{"compound": "rhombohedral MgSSeZn", "space_group": "R3m", "method": "r²SCAN", "elastic modulus c11 [GPa]": 103, "elastic modulus c12 [GPa]": 45.8, "elastic modulus c13 [GPa]": 37.7, "elastic modulus c33 [GPa]": 108, "elastic modulus c44 [GPa]": 19.5, "elastic modulus c14 [GPa]": -9.0}